Simulation summary

AlB₂N₃ [I4̄m2], +0.8% (001) biaxial strain by PBE+D3(BJ) (remark: doubtful) → hole effective mass (harmonic mean over directions) 0.810 m₀
wurtzite ZnO [P63mc] by RPBE → hole effective mass (harmonic mean over directions) 0.534 m₀; vs lab value: hole mass = 0.6 m_e (wurtzite, 298 K)
ordered Mg₀.₅Hg₀.₅S [P4̄m2], -2% strain applied along the [001] axis by revPBE → hole effective mass (harmonic mean over directions) 0.394 m₀
BiSb₃Se₃Te₃ [Pm] by revPBE+D3(BJ) (remark: doubtful: the gap is so narrow that the bands may be inverted) → hole effective mass (harmonic mean over directions) 0.216 m₀
MgZn₂O₃ [I4/mmm], -1.5% strain applied along the [001] axis by DFT-LDA (remark: doubtful) → hole effective mass (harmonic mean over directions) 1.075 m₀
zinc-blende BeS [F-43m], +2.4% uniaxial strain along [111] by r2SCAN meta-GGA → hole effective mass (harmonic mean over directions) 0.476 m₀, E(ε) − E(0) 4.967 meV per atom, uniaxial stress (tension positive) 4.575 GPa
cubic barium fluoride [Fm3̄m] by LDA (VWN) (remark: doubtful) → hole effective mass (harmonic mean over directions) 3.478 m₀
NaMgHBr₂ [Pmmm] by DFT (PBEsol) → hole effective mass (harmonic mean over directions) 1.129 m₀